DFT results

LuSc₂Co₃C₆ [C2, no. 5]; HSE06; cell volume V (24 atoms) 255.3 Å³; volume per atom 10.64 Å³
Ag₁₆Ga₈Al₈OSe₃₁ [P1, no. 1]; HSEsol; unit cell volume (Z = 1) 1521 Å³
Ti₂SbBi [R-3m, no. 166]; r²SCAN; volume of the conventional unit cell (hexagonal axes, Z = 3) 272.6 Å³
In6S7 [P21/m]; r²SCAN; volume of the conventional unit cell 609.2 Å³; number of formula units Z 2
Sc₈RuCu₂ [C2/m, no. 12]; r2SCAN+SOC; conventional cell volume (Z = 2) 444.8 Å³; volume per atom 20.22 Å³
Nb₃CN₂ [Amm2, no. 38]; PET-OMat-S (machine-learned potential); volume of the conventional unit cell 143.2 Å³; number of atoms in the cell 12
Mn₆Ga₂C [Fm-3m, no. 225]; GGA-PBEsol; unit cell volume 407.0 Å³; number of atoms in the cell 36
KLaAl8 [C2/m]; PET-OMat-S (machine-learned potential); unit-cell volume (20 atoms) 443.4 Å³